Simulation summary

Q: What does r2SCAN give for LiN (Immm)?
A: The κ-weighted median phonon MFP (r2SCAN, BTE, 300 K) is 19.7 nm and the four-phonon scattering fraction for heat-carrying modes at 300 K from the Boltzmann transport equation with r2SCAN is 8.0 %.

Q: What does r2SCAN give for Y₄InN₃ (#194)?
A: The κ-weighted median phonon MFP (r2SCAN, BTE, 300 K) is 16.1 nm and the four-phonon scattering fraction for heat-carrying modes at 300 K from the Boltzmann transport equation with r2SCAN is 5.0 %.